LDA run on wurtzite MgSe (P63mc) finished: conventional cell volume = 103.4 Å³, number of formula units Z = 2
BEEF-vdW run on Al3CdBi (P21/m) finished: conventional cell volume (10 atoms) = 219.7 Å³, volume per atom = 21.97 Å³
HSE06 run on Tl4CdI6 (P4/mnc) finished: conventional cell volume = 882.9 Å³, number of atoms in the cell = 22
r2SCAN+U run on K8FeW3O16 (P2/m) finished: conventional cell volume = 1000 Å³, number of formula units Z = 2
r2SCAN run on Cr2RhIr (I4/mmm) finished: conventional cell volume = 108.8 Å³, number of atoms in the cell = 8
rev-vdW-DF2 run on SnGe3Se4 (Cm) finished: conventional cell volume = 402.8 Å³, number of formula units Z = 2
MACE-MPA-0+D3(BJ) (machine-learned potential) run on W2Mo2S7Se (Cm) finished: conventional cell volume = 437.5 Å³, number of formula units Z = 2
vdW-DF-cx run on ordered AgBr0.5Cl0.5 (R-3m) finished: conventional cell volume (hexagonal axes) = 262.8 Å³, number of atoms in the cell = 12, volume per atom = 21.90 Å³
PBE run on CrB-type NiB finished: conventional cell volume = 64.73 Å³, number of formula units Z = 4
PET-MAD-S 1.6 (machine-learned potential) run on NaCl-type SnSe finished: conventional cell volume = 219.2 Å³, number of formula units Z = 4
PBEsol run on Ca2Pb4TeSe3S2 (Pmm2) finished: conventional cell volume = 331.1 Å³, number of atoms in the cell = 12, volume per atom = 27.59 Å³
r2SCAN run on MgZn2Te3 (Imm2) finished: conventional cell volume = 363.2 Å³, number of formula units Z = 2
PBEsol run on PtHgIn (P3m1) finished: conventional cell volume (Z = 3) = 194.4 Å³
PBEsol run on Ba2ZrSnSe6 (P4/mmm) finished: conventional cell volume (Z = 1) = 287.9 Å³
PBEsol run on Ba2ZnWSe6 (Fm-3m) finished: conventional cell volume (Z = 4) = 1012 Å³
r2SCAN run on LiRhGe (Pnma) finished: conventional cell volume (12 atoms) = 187.4 Å³
PBEsol run on SrTiSb (I4/mmm) finished: conventional cell volume = 319.9 Å³, number of formula units Z = 4
HISS run on Ca4MgTe2S3 (Imm2) finished: conventional cell volume = 515.0 Å³, number of atoms in the cell = 20
r2SCAN run on YPd12In3 (P4/mmm) finished: conventional cell volume (Z = 1) = 260.6 Å³
r2SCAN run on HfScZnAl3 (R3m) finished: conventional cell volume (hexagonal axes) = 307.8 Å³, number of formula units Z = 3
HSE06+D3 run on AgAlP2S6 (Pbca) finished: conventional cell volume (80 atoms) = 1729 Å³, volume per atom = 21.61 Å³
PBEsol run on HfAg2Zn (Fm-3m) finished: conventional cell volume (Z = 4) = 271.1 Å³, volume per atom = 16.94 Å³
LDA run on chalcopyrite AgAlTe2 finished: conventional cell volume = 463.4 Å³, number of atoms in the cell = 16
r2SCAN run on Sc2SbAsO6 (R3m) finished: conventional cell volume (hexagonal axes) = 440.4 Å³, number of atoms in the cell = 30